First-principles data

TaCo in Pnma / r2SCAN / ΔE_hull: 69 meV atom⁻¹ / E_coh per atom: 6.48 eV per atom / electronic DOS g(EF): 0.34 per eV per atom / unrenormalized Sommerfeld coefficient γ0: 1.60 mJ/(mol K²) / volumetric mass density: 14.01 g cm⁻³ / formation energy E_f calculated with spin–orbit coupling (SOC): -0.145 eV per atom
Ni2MnIn in Fm-3m, #225 / r2SCAN / vibrational entropy at 50 K: 11.2 J/(mol K) / vibrational entropy at 100 K: 42.0 J/(mol K) / vibrational entropy at 200 K: 95.6 J/(mol K) / vibrational entropy at 298 K: 132.0 J/(mol K) / vibrational entropy at 600 K: 199.6 J/(mol K) / vibrational entropy at 1000 K: 250.4 J/(mol K)
Cu13MoSi3S16 in P-43n, #218 / r2SCAN / ΔE_hull: 0.0 meV atom⁻¹ / E_coh per atom: 4.10 eV per atom / electronic DOS g(EF): 0.37 per eV per atom / unrenormalized Sommerfeld coefficient γ0: 29.0 mJ/(mol K²) / volumetric mass density: 4.40 g cm⁻³
ordered Ta0.6875Nb0.3125 in Pm, #6 / r2SCAN / ΔE_hull: 8 meV atom⁻¹ / E_coh per atom: 7.48 eV per atom / electronic DOS g(EF): 1.29 per eV per atom / unrenormalized Sommerfeld coefficient γ0: 3.03 mJ/(mol K²) / volumetric mass density: 14.14 g cm⁻³ / formation energy E_f calculated with spin–orbit coupling (SOC): -0.002 eV per atom
NiAl2Si in P-3m1, #164 / r2SCAN / ΔE_hull: 92 meV atom⁻¹ / E_coh per atom: 4.44 eV per atom / electronic DOS g(EF): 0.23 per eV per atom / unrenormalized Sommerfeld coefficient γ0: 2.12 mJ/(mol K²) / volumetric mass density: 3.87 g cm⁻³
CrCo5 in Cmmm / PBEsol+DMFT / γ: 36.594 mJ/(mol K²)
W4Mo3 in I4/mmm, #139 / PBEsol+DMFT / γ: 9.611 mJ/(mol K²)
PtNi6Zn2(100) surface in C2/m, #12, 3.8 Å thick / PBEsol+DMFT / γ: 279.63 mJ/(mol K²)
Sr3Al3TaSi2O14 in P321 / r2SCAN / CV,m at 50 K: 64 J/(mol K) / CV,m at 100 K: 166 J/(mol K) / CV,m at 200 K: 310 J/(mol K) / CV,m at 298 K: 398 J/(mol K) / CV,m at 600 K: 511 J/(mol K) / CV,m at 1000 K: 550 J/(mol K)
V2WRu in Fm-3m, #225 / r2SCAN / ΔE_hull: 39 meV atom⁻¹ / E_coh per atom: 6.14 eV per atom / electronic DOS g(EF): 0.34 per eV per atom / unrenormalized Sommerfeld coefficient γ0: 3.20 mJ/(mol K²) / volumetric mass density: 11.6 g cm⁻³ / formation energy E_f calculated with spin–orbit coupling (SOC): -0.234 eV per atom
Sc2NiPdC in P4/mmm, #123 / r2SCAN / ΔE_hull: 48 meV atom⁻¹ / E_coh per atom: 5.51 eV per atom / electronic DOS g(EF): 0.43 per eV per atom / unrenormalized Sommerfeld coefficient γ0: 5.05 mJ/(mol K²) / volumetric mass density: 5.93 g cm⁻³
Ni6SiB2 in Immm / r2SCAN / ΔE_hull: 25 meV atom⁻¹ / E_coh per atom: 5.35 eV per atom / electronic DOS g(EF): 0.54 per eV per atom / unrenormalized Sommerfeld coefficient γ0: 11.43 mJ/(mol K²) / volumetric mass density: 7.93 g cm⁻³